DFT results

Compound & Symmetry & Case & Functional & Remark & Result \\
\hline
tetragonal Hf₃Ag₅ & P4/mmm & - & DFT (r2SCAN) & - & electronic density of states N(EF) with SO coupling 0.60 per eV per atom \\
tetragonal CuMg₂GaS₄ & I4̄2m & substitutional aluminum impurity at the magnesium site, growth conditions giving the lowest defect formation energy & r2SCAN with HSE06 band edges & further charges may be stable & energy of formation for net charge +1 with the electron chemical potential at the VBM -1.39 eV; energy of formation for net charge -1 with the electron chemical potential at the VBM 4.17 eV \\
trigonal Sr₂Zn₂O₂SeS & P3m1 & - & DFT (r2SCAN) & - & electron Fröhlich parameter αe 1.19; electron polaron stabilization energy 49 meV; polaron mass for electrons 0.32 m_e; αh 2.38; h⁺ polaron binding energy 99 meV \\
monoclinic NpAmO₅ & C2/c & - & DFT (r2SCAN) & - & c-axis electron effective mass 1.4 m_e; effective mass of electrons along the crystallographic b axis 2.3 m_e \\
C15b CaMgNi₄ & - & - & WC & doubtful: it includes the strain energy of another functional's geometry & formation enthalpy -0.2 eV atom⁻¹ \\
orthorhombic La₃BiO₇ & Cmcm & - & DFT (r2SCAN) & - & electron Fröhlich parameter αe 2.76; electron polaron stabilization energy 142 meV; polaron mass for electrons 1.3 m_e; αh 4.74; h⁺ polaron binding energy 257 meV; mean polar LO phonon energy 50 meV \\
orthorhombic Li₂GeOS₂ & Cmc2₁ & - & DFT (r2SCAN) & - & V/N 17 A^3/atom \\
tetragonal Sc₂OsAl & P4/mmm & - & DFT (r2SCAN) & - & formation enthalpy -0.6 eV atom⁻¹ \\